{"formula": "K2UPu2Se6", "sg": "C2/m", "xc": "r2SCAN+rVV10", "effective electron mass in the b direction [m_0]": 1.8, "electron effective mass me* along the a direction [m_0]": 2.3}
{"formula": "RuLa2CaBa", "sg": "P4/mmm, tetragonal", "xc": "r2SCAN", "magnitude of e²qQ/h at the Ca site [MHz]": 6.06, "frequency of the uppermost Ca NQR line [MHz]": 1.30, "electric field gradient Vzz at La [×10²¹ V/m²]": 6.78, "(Vxx − Vyy)/Vzz at the La site": 0.95, "magnitude of e²qQ/h at the La site [MHz]": 33.8, "frequency of the uppermost La NQR line [MHz]": 6.54}